- CrB (space group Cmcm): PBEsol+DMFT largest lasting moment of a d shell in the paramagnet 0.222 μB, largest instantaneous moment of a d shell 1.872 μB, mass enhancement of the quasiparticles 1.255
- orthorhombic SrCa₅V₄O₁₄ (space group Amm2, No. 38): PBEsol+DMFT largest lasting moment of a d shell in the paramagnet 0.481 μB, largest instantaneous moment of a d shell 1.602 μB, mass enhancement of the quasiparticles 1.646